r²SCAN+rVV10 predicts that amorphous Ge–Te–Se (11 at.% Ge, 71 at.% Te and 18 at.% Se) (remark: a learned potential made the glass) has a phonon heat capacity C_v(100 K) in the harmonic approximation of 0.178 J g⁻¹ K⁻¹, a phonon heat capacity C_v(150 K) in the harmonic approximation of 0.199 J g⁻¹ K⁻¹, a phonon heat capacity C_v(200 K) in the harmonic approximation of 0.207 J g⁻¹ K⁻¹, a phonon heat capacity C_v(250 K) in the harmonic approximation of 0.212 J g⁻¹ K⁻¹, a phonon heat capacity C_v(300 K) in the harmonic approximation of 0.215 J g⁻¹ K⁻¹ and a phonon heat capacity C_v(400 K) in the harmonic approximation of 0.217 J g⁻¹ K⁻¹.
r²SCAN+rVV10 predicts that amorphous Si-B-O-N (cation ratio Si:B = 76:24, N/(N+O) = 0.3) (remark: a learned potential made the glass) has a phonon heat capacity C_v(100 K) in the harmonic approximation of 0.235 J g⁻¹ K⁻¹, a phonon heat capacity C_v(150 K) in the harmonic approximation of 0.388 J g⁻¹ K⁻¹, a phonon heat capacity C_v(200 K) in the harmonic approximation of 0.525 J g⁻¹ K⁻¹, a phonon heat capacity C_v(250 K) in the harmonic approximation of 0.643 J g⁻¹ K⁻¹, a phonon heat capacity C_v(300 K) in the harmonic approximation of 0.745 J g⁻¹ K⁻¹ and a phonon heat capacity C_v(400 K) in the harmonic approximation of 0.903 J g⁻¹ K⁻¹.
r²SCAN+rVV10 gives amorphous In–Sb–Se (6 at.% In, 13 at.% Sb and 81 at.% Se) (remark: a learned potential made the glass) a phonon heat capacity C_v(500 K) in the harmonic approximation of 0.284 J g⁻¹ K⁻¹ and a phonon heat capacity C_v(600 K) in the harmonic approximation of 0.285 J g⁻¹ K⁻¹.
r²SCAN+rVV10 predicts that amorphous Si-O-N (N/(N+O) = 0.35) (remark: a learned potential made the glass) has a phonon heat capacity C_v(500 K) in the harmonic approximation of 0.964 J g⁻¹ K⁻¹ and a phonon heat capacity C_v(600 K) in the harmonic approximation of 1.03 J g⁻¹ K⁻¹.
r²SCAN+rVV10 predicts that amorphous La0.51Ta0.49Ox (remark: a learned potential made the glass) has a phonon heat capacity C_v(500 K) in the harmonic approximation of 0.352 J g⁻¹ K⁻¹ and a phonon heat capacity C_v(600 K) in the harmonic approximation of 0.362 J g⁻¹ K⁻¹.
r²SCAN gives amorphous Co–Si–B (66 at.% Co, 20 at.% Si and 14 at.% B) (remark: a learned potential made the glass) a phonon heat capacity C_v(100 K) in the harmonic approximation of 0.222 J g⁻¹ K⁻¹, a phonon heat capacity C_v(150 K) in the harmonic approximation of 0.327 J g⁻¹ K⁻¹, a phonon heat capacity C_v(200 K) in the harmonic approximation of 0.393 J g⁻¹ K⁻¹, a phonon heat capacity C_v(250 K) in the harmonic approximation of 0.434 J g⁻¹ K⁻¹, a phonon heat capacity C_v(300 K) in the harmonic approximation of 0.462 J g⁻¹ K⁻¹ and a phonon heat capacity C_v(400 K) in the harmonic approximation of 0.493 J g⁻¹ K⁻¹.
r²SCAN+rVV10 gives amorphous Ge25Si6Te41Se28 (remark: a learned potential made the glass) a phonon heat capacity C_v(500 K) in the harmonic approximation of 0.259 J g⁻¹ K⁻¹ and a phonon heat capacity C_v(600 K) in the harmonic approximation of 0.261 J g⁻¹ K⁻¹.
r²SCAN+rVV10 gives amorphous silicon-boron-carbon (19 at.% Si, 17 at.% B and 64 at.% C, ρ = 2.982 g/cm³) (remark: a learned potential made the glass) a phonon heat capacity C_v(100 K) in the harmonic approximation of 0.133 J g⁻¹ K⁻¹, a phonon heat capacity C_v(150 K) in the harmonic approximation of 0.292 J g⁻¹ K⁻¹, a phonon heat capacity C_v(200 K) in the harmonic approximation of 0.461 J g⁻¹ K⁻¹, a phonon heat capacity C_v(250 K) in the harmonic approximation of 0.623 J g⁻¹ K⁻¹, a phonon heat capacity C_v(300 K) in the harmonic approximation of 0.769 J g⁻¹ K⁻¹ and a phonon heat capacity C_v(400 K) in the harmonic approximation of 1.00 J g⁻¹ K⁻¹.
r²SCAN gives amorphous Fe–W–P (78 at.% Fe, 5 at.% W and 17 at.% P) (remark: a learned potential made the glass) a phonon heat capacity C_v(100 K) in the harmonic approximation of 0.228 J g⁻¹ K⁻¹, a phonon heat capacity C_v(150 K) in the harmonic approximation of 0.307 J g⁻¹ K⁻¹, a phonon heat capacity C_v(200 K) in the harmonic approximation of 0.350 J g⁻¹ K⁻¹, a phonon heat capacity C_v(250 K) in the harmonic approximation of 0.374 J g⁻¹ K⁻¹, a phonon heat capacity C_v(300 K) in the harmonic approximation of 0.389 J g⁻¹ K⁻¹ and a phonon heat capacity C_v(400 K) in the harmonic approximation of 0.405 J g⁻¹ K⁻¹.
r²SCAN+rVV10 predicts that amorphous silicon-nitrogen-oxygen-hydrogen (30 at.% Si, 20 at.% N, 10 at.% O and 40 at.% H, ρ = 2.102 g/cm³) (remark: a learned potential made the glass) has a phonon heat capacity C_v(100 K) in the harmonic approximation of 0.280 J g⁻¹ K⁻¹, a phonon heat capacity C_v(150 K) in the harmonic approximation of 0.443 J g⁻¹ K⁻¹, a phonon heat capacity C_v(200 K) in the harmonic approximation of 0.597 J g⁻¹ K⁻¹, a phonon heat capacity C_v(250 K) in the harmonic approximation of 0.744 J g⁻¹ K⁻¹, a phonon heat capacity C_v(300 K) in the harmonic approximation of 0.876 J g⁻¹ K⁻¹ and a phonon heat capacity C_v(400 K) in the harmonic approximation of 1.09 J g⁻¹ K⁻¹.
r²SCAN+rVV10 predicts that amorphous Sb38As20Te42 (remark: a learned potential made the glass) has a phonon heat capacity C_v(100 K) in the harmonic approximation of 0.177 J g⁻¹ K⁻¹, a phonon heat capacity C_v(150 K) in the harmonic approximation of 0.197 J g⁻¹ K⁻¹, a phonon heat capacity C_v(200 K) in the harmonic approximation of 0.205 J g⁻¹ K⁻¹, a phonon heat capacity C_v(250 K) in the harmonic approximation of 0.209 J g⁻¹ K⁻¹, a phonon heat capacity C_v(300 K) in the harmonic approximation of 0.211 J g⁻¹ K⁻¹ and a phonon heat capacity C_v(400 K) in the harmonic approximation of 0.214 J g⁻¹ K⁻¹.
r²SCAN+rVV10 gives amorphous La0.75Mg0.25Ox (remark: a learned potential made the glass) a phonon heat capacity C_v(100 K) in the harmonic approximation of 0.184 J g⁻¹ K⁻¹, a phonon heat capacity C_v(150 K) in the harmonic approximation of 0.263 J g⁻¹ K⁻¹, a phonon heat capacity C_v(200 K) in the harmonic approximation of 0.317 J g⁻¹ K⁻¹, a phonon heat capacity C_v(250 K) in the harmonic approximation of 0.352 J g⁻¹ K⁻¹, a phonon heat capacity C_v(300 K) in the harmonic approximation of 0.376 J g⁻¹ K⁻¹ and a phonon heat capacity C_v(400 K) in the harmonic approximation of 0.404 J g⁻¹ K⁻¹.
r²SCAN+rVV10 predicts that amorphous germanium-arsenic-selenium (30 at.% Ge, 40 at.% As and 30 at.% Se) (remark: a learned potential made the glass) has a phonon heat capacity C_v(500 K) in the harmonic approximation of 0.324 J g⁻¹ K⁻¹ and a phonon heat capacity C_v(600 K) in the harmonic approximation of 0.326 J g⁻¹ K⁻¹.
r²SCAN+rVV10 predicts that amorphous B–C (39 at.% B and 61 at.% C, ρ = 3.122 g/cm³) (remark: a learned potential made the glass; the glass is under strong stress) has a phonon heat capacity C_v(100 K) in the harmonic approximation of 0.0844 J g⁻¹ K⁻¹, a phonon heat capacity C_v(150 K) in the harmonic approximation of 0.228 J g⁻¹ K⁻¹, a phonon heat capacity C_v(200 K) in the harmonic approximation of 0.411 J g⁻¹ K⁻¹, a phonon heat capacity C_v(250 K) in the harmonic approximation of 0.606 J g⁻¹ K⁻¹, a phonon heat capacity C_v(300 K) in the harmonic approximation of 0.796 J g⁻¹ K⁻¹ and a phonon heat capacity C_v(400 K) in the harmonic approximation of 1.12 J g⁻¹ K⁻¹.
r²SCAN+rVV10 predicts that amorphous As–Se–S (26 at.% As, 43 at.% Se and 31 at.% S) (remark: a learned potential made the glass) has a phonon heat capacity C_v(100 K) in the harmonic approximation of 0.252 J g⁻¹ K⁻¹, a phonon heat capacity C_v(150 K) in the harmonic approximation of 0.307 J g⁻¹ K⁻¹, a phonon heat capacity C_v(200 K) in the harmonic approximation of 0.338 J g⁻¹ K⁻¹, a phonon heat capacity C_v(250 K) in the harmonic approximation of 0.355 J g⁻¹ K⁻¹, a phonon heat capacity C_v(300 K) in the harmonic approximation of 0.366 J g⁻¹ K⁻¹ and a phonon heat capacity C_v(400 K) in the harmonic approximation of 0.377 J g⁻¹ K⁻¹.
r²SCAN+rVV10 gives amorphous SiAlOx (Si:Al = 84:16) (remark: a learned potential made the glass) a phonon heat capacity C_v(100 K) in the harmonic approximation of 0.263 J g⁻¹ K⁻¹, a phonon heat capacity C_v(150 K) in the harmonic approximation of 0.416 J g⁻¹ K⁻¹, a phonon heat capacity C_v(200 K) in the harmonic approximation of 0.544 J g⁻¹ K⁻¹, a phonon heat capacity C_v(250 K) in the harmonic approximation of 0.652 J g⁻¹ K⁻¹, a phonon heat capacity C_v(300 K) in the harmonic approximation of 0.743 J g⁻¹ K⁻¹ and a phonon heat capacity C_v(400 K) in the harmonic approximation of 0.882 J g⁻¹ K⁻¹.
r²SCAN predicts that amorphous Ni48Co29B12Fe11 (remark: a learned potential made the glass) has a phonon heat capacity C_v(100 K) in the harmonic approximation of 0.233 J g⁻¹ K⁻¹, a phonon heat capacity C_v(150 K) in the harmonic approximation of 0.322 J g⁻¹ K⁻¹, a phonon heat capacity C_v(200 K) in the harmonic approximation of 0.372 J g⁻¹ K⁻¹, a phonon heat capacity C_v(250 K) in the harmonic approximation of 0.402 J g⁻¹ K⁻¹, a phonon heat capacity C_v(300 K) in the harmonic approximation of 0.421 J g⁻¹ K⁻¹ and a phonon heat capacity C_v(400 K) in the harmonic approximation of 0.442 J g⁻¹ K⁻¹.
r²SCAN+rVV10 predicts that amorphous In–Ge–Te (15 at.% In, 23 at.% Ge and 62 at.% Te) (remark: a learned potential made the glass) has a phonon heat capacity C_v(500 K) in the harmonic approximation of 0.218 J g⁻¹ K⁻¹ and a phonon heat capacity C_v(600 K) in the harmonic approximation of 0.219 J g⁻¹ K⁻¹.
r²SCAN+rVV10 predicts that amorphous Si93Zr7 oxynitride with 87% N (remark: a learned potential made the glass) has a phonon heat capacity C_v(100 K) in the harmonic approximation of 0.161 J g⁻¹ K⁻¹, a phonon heat capacity C_v(150 K) in the harmonic approximation of 0.300 J g⁻¹ K⁻¹, a phonon heat capacity C_v(200 K) in the harmonic approximation of 0.430 J g⁻¹ K⁻¹, a phonon heat capacity C_v(250 K) in the harmonic approximation of 0.545 J g⁻¹ K⁻¹, a phonon heat capacity C_v(300 K) in the harmonic approximation of 0.642 J g⁻¹ K⁻¹ and a phonon heat capacity C_v(400 K) in the harmonic approximation of 0.787 J g⁻¹ K⁻¹.
r²SCAN+rVV10 predicts that amorphous HfPbOx (Hf:Pb = 93:7) (remark: a learned potential made the glass) has a phonon heat capacity C_v(500 K) in the harmonic approximation of 0.310 J g⁻¹ K⁻¹ and a phonon heat capacity C_v(600 K) in the harmonic approximation of 0.320 J g⁻¹ K⁻¹.
r²SCAN+rVV10 gives amorphous Si0.217C0.783:H (8 at.% H, ρ = 2.715 g/cm³) (remark: a learned potential made the glass) a phonon heat capacity C_v(500 K) in the harmonic approximation of 1.15 J g⁻¹ K⁻¹ and a phonon heat capacity C_v(600 K) in the harmonic approximation of 1.28 J g⁻¹ K⁻¹.
r²SCAN gives amorphous Fe–Zr–Ni–B (69 at.% Fe, 13 at.% Zr, 11 at.% Ni and 7 at.% B) (remark: a learned potential made the glass) a phonon heat capacity C_v(500 K) in the harmonic approximation of 0.415 J g⁻¹ K⁻¹ and a phonon heat capacity C_v(600 K) in the harmonic approximation of 0.419 J g⁻¹ K⁻¹.
r²SCAN+rVV10 gives amorphous Sb50Ga13Ge7S30 (remark: a learned potential made the glass; the alloy has partly unmixed) a phonon heat capacity C_v(100 K) in the harmonic approximation of 0.199 J g⁻¹ K⁻¹, a phonon heat capacity C_v(150 K) in the harmonic approximation of 0.238 J g⁻¹ K⁻¹, a phonon heat capacity C_v(200 K) in the harmonic approximation of 0.259 J g⁻¹ K⁻¹, a phonon heat capacity C_v(250 K) in the harmonic approximation of 0.270 J g⁻¹ K⁻¹, a phonon heat capacity C_v(300 K) in the harmonic approximation of 0.277 J g⁻¹ K⁻¹ and a phonon heat capacity C_v(400 K) in the harmonic approximation of 0.284 J g⁻¹ K⁻¹.
r²SCAN+rVV10 gives amorphous Al-Y-Si-O-N (cation ratio Al:Y:Si = 38:32:30, N/(N+O) = 0.13) (remark: a learned potential made the glass) a phonon heat capacity C_v(100 K) in the harmonic approximation of 0.213 J g⁻¹ K⁻¹, a phonon heat capacity C_v(150 K) in the harmonic approximation of 0.339 J g⁻¹ K⁻¹, a phonon heat capacity C_v(200 K) in the harmonic approximation of 0.443 J g⁻¹ K⁻¹, a phonon heat capacity C_v(250 K) in the harmonic approximation of 0.527 J g⁻¹ K⁻¹, a phonon heat capacity C_v(300 K) in the harmonic approximation of 0.593 J g⁻¹ K⁻¹ and a phonon heat capacity C_v(400 K) in the harmonic approximation of 0.686 J g⁻¹ K⁻¹.